First-principles data

With r2SCAN+rVV10, we obtain for orthorhombic Sr3BaS4 (space group Cmmm) (300 K) a lattice thermal conductivity within one 100 nm grain (a) of 3.7 W/(m K), a lattice thermal conductivity within one 100 nm grain (b) of 3.3 W/(m K) and a lattice thermal conductivity within one 100 nm grain (c) of 4.2 W/(m K).